With EAM (force field), we obtain for WPt2Cu (P4/mmm, #123) a volume of the conventional unit cell of 58.91 Å³ and a number of atoms in the cell of 4.
Calculations on Pb2TiSnO6 (I4mm) with DFT (PBEsol) yield a volume of the conventional unit cell (Z = 2) of 258.7 Å³ and a volume per atom of 12.94 Å³.
With r2SCAN meta-GGA, we obtain for CaAl2S3 (C2/m, #12) a volume of the conventional unit cell of 589.4 Å³, a number of atoms in the cell of 24 and a volume per atom of 24.56 Å³.
With PET-OMAD-S (machine-learned potential), we obtain for TlCuHfS3 (Cmcm, #63) a volume of the conventional unit cell of 490.4 Å³, a number of formula units Z of 4 and a volume per atom of 20.43 Å³.